Si: the Si(001) surface with 3 N and 2 H added, structure 5b5701; DFT (r2SCAN); energy from the start: -0.86 eV
Th2TcOs (Fm-3m); DFT (r2SCAN); density: 13.77 g/cm³; energy above competing phases: 202 meV/atom; cohesive energy: 6.64 eV/atom; states at Fermi level: 0.55 per eV per atom
C3 Ca3 N3 Rh1 (P6_3/m), temperature: 300; Boltzmann equation in r2SCAN; mean lattice thermal conductivity at 300 K by the Boltzmann equation in r2SCAN: 1.90 W/(m K)
Ag3 Mg1 (I4/mmm), (100) slab, film thickness 6.1 Å; DFT-PBE (remark: doubtful); density of states within about 0.2 eV of the Fermi level: 0.317 states/eV per atom
Co1 Ge1 Na1 (P4/nmm), ISPIN = 1; DFT (r2SCAN); formation energy: -0.10 eV/atom
Hf2 N3 V1 (I4/mmm); DFT-PBEsol; magnetic moment: 0.15 μB/atom
Ca1 Ni2 P2 (I4/mmm); DFT-PBEsol; formation energy: -0.95 eV/atom
In3AlSe6 (Pm); r2SCAN+rVV10; density: 5.30 g/cm³; energy above competing phases: 13 meV/atom; cohesive energy: 3.54 eV/atom
Ir2 Ni2 Os1 Pt1 (P4/mmm); DFT (r2SCAN); magnetic moment: 0.35 μB/atom
Al3 P2 Sb1 (P3m1); PET-OMat-S (machine-learned potential); lowest optical phonon at the zone centre (negative if imaginary): 57.94 cm⁻¹
Si3 Sr2 Zn5 (P4mm); DFT (r2SCAN); formation energy: -0.36 eV/atom
Au1 Pt1 (P-6m2), (11-20) slab, film thickness 9.7 Å; DFT (LDA); calculated band gap: 0.00 eV [observed: bulk Au0.5Pt0.5 (alloy): band gap = 0 eV (metallic, no gap)]
DyTl4 (Cmmm); DFT (r2SCAN) (remark: 4f moments left out); magnetic moment: 0.00 μB/atom
Nb1 Tc1 Te1 (F-43m); DFT (r2SCAN); volume: 19.9 Å³/atom
Tl3InCl6 (Fm-3m); DFT (r2SCAN); electronic permittivity by r2SCAN: 3.69
H6 Rb4 Ru1 (Im-3m); r2SCAN+rVV10; volume: 23.7 Å³/atom